DFT results

r2SCAN+U gives ZnFe2F6 (space group P42/mnm) a bulk over shear modulus of 3.20, a longitudinal sound speed of 5.99 km/s, a transverse sound speed of 2.81 km/s, a mean sound speed of 3.17 km/s, a Debye temperature of 412 K and a minimum lattice thermal conductivity of 1.2 W/(m K).
hybrid DFT (HSE06) predicts that MgNiAs2O7 (space group P21/c, monoclinic) has a calculated band gap of 4.73 eV.